At the r²SCAN level, orthorhombic La2NIBr2 (Ima2) shows a unit-cell volume of 703.4 Å³ and a number of atoms in the cell of 24.
According to r2SCAN+rVV10, triclinic PdO2F2 (P-1) has a unit cell volume of 122.4 Å³, a number of formula units Z of 2 and a volume per atom of 12.24 Å³.
At the r2SCAN+rVV10 level, monoclinic BiAgCsBr6 (C2) shows a unit cell volume (18 atoms) of 711.4 Å³.
According to LDA, cubic neptunium monotelluride (Fm-3m) has a unit cell volume of 220.4 Å³ and a number of atoms in the cell of 8.
According to r2SCAN+U, orthorhombic Fe2MnNi3O8 (Imma) has a unit-cell volume of 573.4 Å³ and a number of atoms in the cell of 56.
According to LDA, hexagonal Al2SeS (P-6m2) has a cell volume of 179.3 Å³ and a number of formula units Z of 2.
At the GGA-PBEsol level, monoclinic Ti3ZrHf4O4 (Cm) shows a cell volume V (24 atoms) of 334.9 Å³.
According to LDA, cubic CoFeMoGe (F-43m) has a unit cell volume of 191.5 Å³ and a number of formula units Z of 4.